Calculated properties

| compound | space group | functional | result |
|---|---|---|---|
| rhombohedral Ga$_{2}$Zn$_{3}$ | R-3m, No. 166 | r2SCAN | mean Bader charge (Zn) 0.01 e; mean Bader charge (Ga) -0.01 e |
| orthorhombic Ag$_{5}$Ba$_{6}$Ge | Immm, No. 71 | r2SCAN | mean Bader charge (Ba) 1.15 e; mean Bader charge (Ag) -1.04 e; mean Bader charge (Ge) -1.72 e |
| orthorhombic AlMnSiO$_{5}$ | Pnnm, No. 58 | r²SCAN+U | mean Bader charge (Mn) 1.86 e; mean Bader charge (Al) 2.60 e; mean Bader charge (Si) 3.33 e; mean Bader charge (O) -1.56 e |
| orthorhombic Al$_{10}$Ru$_{2}$U | Cmcm, No. 63 | r2SCAN | mean Bader charge (U) 1.20 e; mean Bader charge (Ru) -5.20 e; mean Bader charge (Al) 0.92 e |
| ZrTaNi | Fmmm | r2SCAN | mean Bader charge (Zr) 1.09 e; mean Bader charge (Ta) 0.20 e; mean Bader charge (Ni) -1.29 e |
| monoclinic LaBaI$_{4}$ | C2/c, No. 15 | r²SCAN+rVV10 | mean Bader charge (Ba) 1.51 e; mean Bader charge (La) 1.41 e; mean Bader charge (I) -0.73 e |
| tetragonal AgZrHf$_{2}$ | P4/mmm, No. 123 | r2SCAN | mean Bader charge (Hf) 0.31 e; mean Bader charge (Zr) 0.56 e; mean Bader charge (Ag) -1.19 e |
| hexagonal AlCuV$_{4}$C$_{2}$ | P-6m2, No. 187 | r2SCAN | mean Bader charge (V) 1.14 e; mean Bader charge (Cu) -0.67 e; mean Bader charge (Al) -0.32 e; mean Bader charge (C) -1.78 e |